Simulation summary

## Ba2LaRh4Sb3 (P-4m2)
DFT-r2SCAN results
Ba-5d N(EF) per eV per Ba atom: 0.50
La-5d N(EF) per eV per La atom: 0.30
La-4f N(EF) per eV per La atom: 0.048
Rh-4d N(EF) per eV per Rh atom: 0.57
Sb-5s N(EF) per eV per Sb atom: 0.023
Sb-5p N(EF) per eV per Sb atom: 0.46